DFT results

crystal  symmetry  functional  result
tetragonal IrPt2Zn  P4/mmm, #123  GGA-PBEsol  unit cell volume 57.30 Å³; number of atoms in the cell 4; volume per atom 14.32 Å³
tetragonal Ti6BiSb  P-4m2, #115  GGA-PBE  cell volume V 292.0 Å³; number of formula units Z 2